First-principles data

We ran DFT (r2SCAN) on Ag₄SO₄ (space group I-42m) and found that its principal EFG component Vzz at the O site is 13.7 ×10²¹ V/m², its electric field gradient asymmetry η at the oxygen nucleus is 0.22, its absolute value of the nuclear quadrupole coupling constant of oxygen is 8.50 MHz and its highest-frequency O NQR line is 2.53 MHz. We ran MEAM (force field) on VPd₅ (space group Cmmm) (-2.4% biaxial (100) strain at constant perpendicular cell length) and found that its strain energy per atom is 25.95 meV per atom and its mean biaxial stress (tension positive) is -12.73 GPa. When SrSnF₆ (space group R-3) is calculated with r2SCAN shifted to the HSE06 gap, the zero-frequency electronic refractive index is 1.35, the electronic dielectric constant is 1.82, the refractive index at 589 nm is 1.35, the zero-frequency electronic birefringence Δn(0) is 0.000, the birefringence (λ = 589 nm) is 0.000 and the Abbe value is 92. When Co4Rh (space group I4/m) (+1% biaxial strain in the (001) plane) is calculated with DFT-PBEsol, the lowest q = 0 optical phonon frequency ν_opt (minus sign if imaginary) is 162.9 cm⁻¹. We ran r2SCAN with HSE06 band edges on Co(Ga) in Sr₅Ga₆O₁₄ (space group P2₁/c) (Wyckoff position 4e at (0.1, 0.73, 0.74)) and found that its ZPL of the conduction-band-to-defect transition (initial charge state +1) is 3.10 eV, its relaxation energy E_rel (electron capture, initial charge +1) is 1.03 eV, its average vibrational quantum for electron capture by a centre of charge +1 is 68 meV, its lower bound on the HR factor for electron capture at charge +1 is 15.2 and its emission peak energy for radiative electron capture in charge state +1 is 2.06 eV. When Zr3CN2 (space group C2/c) is calculated with DFT (r2SCAN), the C44 is 188 GPa, the C55 is 186 GPa, the C66 is 171 GPa, the C15 is -18.6 GPa, the C25 is 23.8 GPa and the C35 is 3.3 GPa. When Mg₅RhPt₆ (space group Immm) is calculated with DFT (r2SCAN), the Im ε_inter at ħω = 3 eV is 11 and the Im ε_inter at ħω = 5 eV is 6.0. We ran DFT (r2SCAN) on Y₃N₂S (space group P-3m1) and found that its mean atomic volume is 17 Å^3/atom. When LaYb₄O(BO₃)₃ (space group Cm) is calculated with DFT (r2SCAN), the ΔE_hull is 54 meV per atom, the cohesive energy is 6.41 eV atom⁻¹, the D_calc is 7.24 g/cm3 and the formation energy with SOC is -3.119 eV atom⁻¹. When amorphous B39Al24Si24P13 oxide is calculated with r2SCAN with HSE06's shift (remark: a learned potential made the glass), the theoretical E_Tauc is 7.374 eV and the refractive index at 633 nm is 1.496. We ran r2SCAN+U+rVV10 on KAgMnI₄ (space group I-4) and found that its minimum Mn–I interatomic distance is 2.77 Å, its minimum Ag–I interatomic distance is 2.82 Å and its minimum K–I interatomic distance is 3.47 Å. We ran DFT (r2SCAN) on Dy2O2(CN2) (space group P-3m1) and found that its shear modulus of elasticity is 28.1 GPa, its Young modulus is 78.8 GPa, its transverse contraction ratio is 0.40, its D_calc is 6.80 g/cm3, its bulk modulus B is 134 GPa and its elastic anisotropy (universal index) is 5.9. We ran r2SCAN+rVV10 on TlBe₂NpCl₈ (space group R-3) and found that its net spin moment is 0.3 μ_B/atom. When Ca₂MgBi₂ (space group Cmc2₁) is calculated with r2SCAN+SOC (remark: The undoped crystal's own electrons and holes change the coefficient by 10 μV/K or more up to 10¹⁸ per cm³ at 300 K, up to 10¹⁹ at 600 K and up to 10¹⁹ at 900 K, and the second set's often at heavier doping and lower temperature too. Those values, of which some even have their sign reversed, hang on the gap, and on giving electrons and holes the same relaxation time. r2SCAN usually makes a gap too narrow. HSE06 gives these bands a gap of 0.20 eV), the thermopower S (undoped, c direction, 300 K) is 297 uV/K, the thermopower S (undoped, c direction, 600 K) is 183 uV/K and the thermopower S (undoped, c direction, 900 K) is 142 uV/K. When ZnS (space group F-43m) (temperature: 300) is calculated with Boltzmann equation in PET-MAD, on a structure that the potential relaxed and DFT didn't, the ratio of coherences' conductivity κC to total lattice thermal conductivity at 300 K (Boltzmann equation, machine-learned force field) is 1.15 %, the relative contribution of four-phonon processes to the scattering of heat-carrying modes at 300 K, from the Boltzmann transport equation with a machine-learned potential is 22.9 %, the MFP below which phonons contribute 50% of κ_lat at 300 K (ML potential, BTE) is 441.6 nm, the BTE-calculated a-axis lattice thermal conductivity κL at T = 300 K using a machine learning potential (MLP) is 44.97 W/(m K), the BTE-calculated LTC along the b axis at 300 K using a machine-learning force field (MLFF) is 44.97 W/(m K) and the κph ∥ c (300 K, BTE, ML potential) is 44.97 W/(m K). Measurements on it find a thermal conductivity of 27 W/(m K) (m-ZnS grade) and a thermal conductivity of 26.5 W/(m K) (zincblende, 273 K). When C₁₂H₁₂N₂O₂S₂ (space group P2₁/c) is calculated with r2SCAN+rVV10, the absolute value of the nuclear quadrupole coupling constant of nitrogen is 1.81 MHz, the highest-frequency N NQR line is 1.63 MHz, the principal EFG component Vzz at the S site is -22.6 ×10²¹ V/m², the electric field gradient asymmetry η at the sulfur nucleus is 0.77, the absolute value of the nuclear quadrupole coupling constant of sulfur is 37.9 MHz and the highest-frequency S NQR line is 20.8 MHz. When P63/mmc Nb2AlC(0001) on P21/c TaON(100) is calculated with r2SCAN+rVV10, the shortest film–substrate distance is 2.14 Å and the interface dipole potential is -0.04 eV. When NaTlO₂(10-14) deposited on SnO₂(110), lattice match 2 is calculated with r2SCAN+rVV10, the interface separation energy is 1.15 J/m^2, the shortest film–substrate distance is 2.08 Å and the interface dipole potential is -2.62 eV. When a (11-20)-oriented Mg₃TiRh₄ surface (space group R-3m) (slab thickness = 10.9 Å) is calculated with PET-MAD-S 1.6 (machine-learned potential), the specific surface energy is 2.0 J/m^2. We ran r2SCAN+D3(BJ) on the (100) surface of V5Sn (space group Cmmm) (8.7 Å film) and found that its electronic density of states near the Fermi level (within about 0.2 eV) is 1.039 states/eV per atom. We ran r2SCAN+rVV10 on CaLaBr₄ (space group C2/c) and found that its position of the reflectivity dip is 410 nm and its reflectance at the dip is 8 %. When a (010)-oriented SnSe₃ surface (space group P2₁/m) (slab thickness = 8.2 Å) is calculated with DFT-PBEsol, the average distance from each atom to its closest neighbor is 2.465 Å, the slab thickness d between the centres of the outermost atoms is 6.196 Å and the shortest nearest-neighbor distance is 2.234 Å. We ran DFT (r2SCAN) on Pu₃PbH (space group Pm-3m) and found that its N(EF) including spin-orbit coupling is 1.05 per eV per atom. We ran r2SCAN+rVV10 on a neutral Mg vacancy in MgMnPd6 (space group I4mm) (32-atom cell) (remark: doubtful) and found that its net spin magnetic moment per cell is 22.33 μ_B.